| Crystal | Space group | Method | Remark | Energy difference ΔE with respect to the P2/m ordered configuration [meV per atom] |
|---|---|---|---|---|
| Pt$_2$SnZrSe$_8$ | Pm, #6 | HSE06 hybrid DFT | doubtful: it includes the strain energy of another functional's geometry | -26.45 |